Crystal & Space group & Theory & Equilibrium volume at 300 K [Å^3/atom] & Mass density at 300 K [g/cc] & Static bulk modulus B_0 [GPa] & B(0 K) [GPa] \\
\hline
ThCr2Si2-type SrCo2Si2 & I4/mmm & r2SCAN & 16.70 & 5.20 & 69 & 68 \\